DFT results

1. Ti3V3C5 (space group Cm): r²SCAN net magnetic moment per formula unit 0.00 μB
2. EuRhH5 (space group P2_12_12_1): r²SCAN net magnetic moment per formula unit 7.0 μB
3. Ga2BiAs (space group I-42d): HSE06+D3 net magnetic moment per formula unit 0.00 μB
4. CoFe2SnO6 (space group R3): r2SCAN+U net magnetic moment per formula unit 3.0 μB
5. Nb3V4Sn2 (space group P-3m1): r²SCAN net magnetic moment per formula unit 0.00 μB
6. Ca3Zn3Te2O12 (space group Ia-3d): r²SCAN net magnetic moment per formula unit 0.00 μB
7. GaCr4Se8 (space group F-43m): GGA-PBE net magnetic moment per formula unit 10.94 μB
8. Ba3NiCu2 (space group P6_3/mmc): r²SCAN net magnetic moment per formula unit 0.00 μB
9. UFeSi2 (space group Cmcm): r²SCAN net magnetic moment per formula unit 0.00 μB
10. Lu2IrCrO8 (space group Cmmm): MS-B86bl (remark: another spin order may be lower) net magnetic moment per formula unit 2.99 μB
11. Cu2NiSiO5 (space group C2/m): M06-SX (remark: other calculations of this phase find no net moment) net magnetic moment per formula unit 4.00 μB
12. Pb2Mn3O8 (space group C2/m): r2SCAN+U+rVV10 net magnetic moment per formula unit 9.00 μB
13. SrFeCuAs2 (space group P3m1): r²SCAN net magnetic moment per formula unit 0.00 μB
14. LiScTe2 (space group I4_1/amd): r²SCAN net magnetic moment per formula unit 0.00 μB
15. CdPtBr5 (space group C2/c): r2SCAN+rVV10 net magnetic moment per formula unit 0.00 μB
16. Li2PdCl6 (space group C2): r2SCAN+rVV10 net magnetic moment per formula unit 0.00 μB
17. spinel CoCr2O4 (space group Fd-3m): GGA-PBEsol net magnetic moment per formula unit 8.95 μB
18. CoNi3 (space group Pmma): r²SCAN net magnetic moment per formula unit 4.0 μB
19. wurtz-stannite MnCu2SiS4: GGA-PBEsol (remark: other calculations of this phase find no net moment) net magnetic moment per formula unit 5.00 μB
20. Mg2Ti2Se5 (space group C2/m): r2SCAN+rVV10 (remark: the magnetic order is undecided) net magnetic moment per formula unit 2.00 μB
21. K3Cu3SeS2 (space group Cmcm): r2SCAN+rVV10 net magnetic moment per formula unit 0.00 μB
22. Ra2Zr6N9 (space group P-31m): r²SCAN net magnetic moment per formula unit 0.00 μB
23. V2SnPbH2 (space group Pmm2): LDA net magnetic moment per formula unit 0.00 μB
24. BaSn4Te5 (space group R-3m): r2SCAN+rVV10 net magnetic moment per formula unit 0.00 μB
25. Th2Pa2O9 (space group P-3m1): r²SCAN net magnetic moment per formula unit 0.00 μB
26. V2O3(OH)2 (space group C2/m): r2SCAN+rVV10 net magnetic moment per formula unit 2.00 μB
27. tetragonal SiS2: r2SCAN+rVV10 net magnetic moment per formula unit 0.00 μB
28. ZrCuGeAs (space group P4/nmm): r²SCAN net magnetic moment per formula unit 0.00 μB
29. Bi2Se3 (space group R-3c): r2SCAN+rVV10 net magnetic moment per formula unit 0.00 μB
30. Ca3PbHfO6 (space group R-3c): r²SCAN net magnetic moment per formula unit 0.00 μB
31. Na2MgBr2Cl2 (space group Pbam): r2SCAN+rVV10 net magnetic moment per formula unit 0.00 μB
32. SrCrF6 (space group Fm-3m): LDA net magnetic moment per formula unit 2.0 μB